First-principles data

ordered Ga0.75Al0.25P (Cm) / PBEsol / volume of the unit cell (16 atoms) 326.0 Å³ / volume per atom 20.38 Å³
TaNbAsP (Imm2) / MACE-MPA-0 (machine-learned potential) / volume of the unit cell 132.1 Å³ / number of atoms in the cell 8
Na4CuCl5 (C2/m) / r²SCAN / volume of the unit cell 447.6 Å³ / number of formula units Z 2
CaTm2S4 (Pnma) / r²SCAN / volume of the unit cell 640.1 Å³ / number of formula units Z 4
Ac4BiO4Br (Cm) / r2SCANh / volume of the unit cell 526.8 Å³ / number of atoms in the cell 20
Cr2MnB4 (Immm) / r²SCAN / volume of the unit cell 114.7 Å³ / number of formula units Z 2
trigonal selenium (P3_121) / LDA (remark: doubtful: it relaxed to a cell whose proportions differ from the given one's by over 8%) / volume of the unit cell 68.47 Å³ / number of atoms in the cell 3
SrWF6 (Fm-3m) / PET-OMat-S (machine-learned potential) / volume of the unit cell 703.7 Å³ / number of atoms in the cell 32